formula	space group	functional	result
C₂HfZr	R-3m	PET-OMAD-S (machine-learned potential)	cell volume V (hexagonal axes) 149.8 Å³; number of atoms in the cell 12; volume per atom 12.49 Å³
Al₃AsPSb	P3m1	PET-MAD-S 1.6 (machine-learned potential)	unit-cell volume 289.7 Å³; number of atoms in the cell 12
CeNa₂Se₄Sn	P2/m	r2SCAN+rVV10	unit cell volume 208.8 Å³; number of formula units Z 1
CCl₂Co₂O₃	P2₁/m	r2SCAN+U+rVV10	unit cell volume 231.7 Å³; number of atoms in the cell 16
CdMg₂S₅Zn₂	R3m	MACE-MPA-0 (machine-learned potential)	volume of the unit cell (hexagonal axes, 30 atoms) 677.4 Å³
LiNiO₂ (lithium nickel dioxide)	P2/c	PBE+U	volume of the conventional unit cell (16 atoms) 141.4 Å³
Pd (palladium)	Fm-3m	DFT-PBEsol	unit cell volume 58.44 Å³; number of atoms in the cell 4; volume per atom 14.61 Å³
MgScZnGa	Pmmm	PET-OMat-S (machine-learned potential)	cell volume V 73.83 Å³; number of atoms in the cell 4
Li₂NaRh₃Sn₃Zr₃	Imm2	hybrid DFT (HSE06)	unit cell volume 406.9 Å³; number of formula units Z 2
MoSi2-type AlAu₂	-	PET-MAD-S 1.6 (machine-learned potential)	unit cell volume 98.28 Å³; number of formula units Z 2
Br₅ClCs₂Ir	I4mm	DFT (r2SCAN)	volume of the conventional unit cell 609.7 Å³; number of formula units Z 2
Ba₂BiFeS₅	Pnma	DFT-PBE	unit cell volume 982.8 Å³; number of formula units Z 4; volume per atom 27.30 Å³
In3Ga2Tl2P7	R3m	DFT (LDA)	unit cell volume (hexagonal axes) 1003 Å³; number of atoms in the cell 42
Mg2TiGeO6	R3	DFT (r2SCAN)	unit cell volume (hexagonal axes, 30 atoms) 299.1 Å³
F₁₂K₂Ni₃Sn	R-3m	PBE+U	cell volume (hexagonal axes, 54 atoms) 879.1 Å³
rhombohedral germanium(II) selenide	-	DFT-PBEsol	cell volume (hexagonal axes) 131.4 Å³; number of atoms in the cell 6
antiperovskite CMgNi₃	-	DFT (r2SCAN)	cell volume V 54.15 Å³; number of atoms in the cell 5
AlCu₄Sc₅	P4/mmm	hybrid DFT (HSE06)	volume of the unit cell 178.4 Å³; number of formula units Z 1
Ga₄MoRh₅	P4/mmm	DFT (r2SCAN)	unit cell volume (10 atoms) 137.1 Å³
GaNi₄Sc₅	P4/mmm	PET-OMat-S (machine-learned potential)	unit cell volume 164.9 Å³; number of formula units Z 1; volume per atom 16.49 Å³
Rb2KTa2NbO9	P3m1	DFT-PBEsol	unit cell volume 195.2 Å³; number of atoms in the cell 15
GeLaSi	P6/mmm	MS2	unit-cell volume 133.8 Å³; number of formula units Z 2
NpB₄ (neptunium tetraboride)	P4/mbm	DFT (r2SCAN)	volume of the conventional unit cell 206.2 Å³; number of formula units Z 4
SbSeI	P63mc	HSE06+D3	conventional cell volume (Z = 2) 198.7 Å³
GaGe₂Ni₈SiSr₄	Pm	PET-OMat-S (machine-learned potential)	unit-cell volume (Z = 1) 307.3 Å³; volume per atom 19.21 Å³
La₂SbSe	C2/m	r2SCAN+SOC	unit-cell volume 254.6 Å³; number of formula units Z 2
GeTi₃	Pm-3m	PET-OMAD-S (machine-learned potential)	volume of the conventional unit cell (4 atoms) 61.92 Å³; volume per atom 15.48 Å³
B₂₆LiN₂₆	P-1	r2SCAN+D4	unit cell volume (53 atoms) 463.2 Å³
Y2Ge	Pnma	DFT (r2SCAN)	conventional cell volume (12 atoms) 311.8 Å³; volume per atom 25.98 Å³
Ru₂ScSn	Fm-3m	r2SCAN+rVV10	unit-cell volume (Z = 4) 257.3 Å³; volume per atom 16.08 Å³
HfTiSb	P4/nmm	DFT-PBEsol	cell volume (6 atoms) 117.3 Å³
AlGaP₂	P-4m2	DFT (LDA)	cell volume V 79.68 Å³; number of atoms in the cell 4